First-principles data

With r²SCAN, we obtain for Sn1 Zn2 [#63] an elastic constant (C11) of 74.6 GPa, an elastic constant (C12) of 62.0 GPa, an elastic constant (C13) of 55.0 GPa, an elastic constant (C22) of 85.0 GPa, an elastic constant (C23) of 49.8 GPa and an elastic constant (C33) of 121 GPa.
With r²SCAN, we obtain for Nb2 Ni7 [#12] an elastic constant (C44) of 115 GPa, an elastic constant (C55) of 42.7 GPa, an elastic constant (C66) of 117 GPa, an elastic constant (C15) of -24.3 GPa, an elastic constant (C25) of 35.2 GPa and an elastic constant (C35) of -2.6 GPa.
Calculations on Cu2 Sn1 Te3 [#44] with r2SCAN+rVV10 yield an elastic constant (C44) of 32.4 GPa, an elastic constant (C55) of 31.5 GPa and an elastic constant (C66) of 14.9 GPa.
Calculations on As2 Ba2 Si1 [#14] with r2SCAN+rVV10 yield an elastic constant (C46) of -5.0 GPa.
With r2SCAN+rVV10, we obtain for Ba2HgS5 [Pnma] an elastic constant (C44) of 24.5 GPa, an elastic constant (C55) of 17.4 GPa and an elastic constant (C66) of 13.2 GPa.
Calculations on Ag1 Cd1 Cu1 S4 Si1 [#82] with r²SCAN yield an elastic constant (C11) of 97.8 GPa, an elastic constant (C12) of 66.7 GPa, an elastic constant (C13) of 61.2 GPa, an elastic constant (C33) of 85.2 GPa, an elastic constant (C44) of 30.2 GPa and an elastic constant (C66) of 32.2 GPa.
With r²SCAN, we obtain for Pd4Sb [I4/m] an elastic constant (C16) of -36.2 GPa.
With r²SCAN, we obtain for Ba6Ag2In [Immm] an elastic constant (C11) of 29.5 GPa, an elastic constant (C12) of 9.1 GPa, an elastic constant (C13) of 8.9 GPa, an elastic constant (C22) of 25.2 GPa, an elastic constant (C23) of 8.0 GPa and an elastic constant (C33) of 32.1 GPa.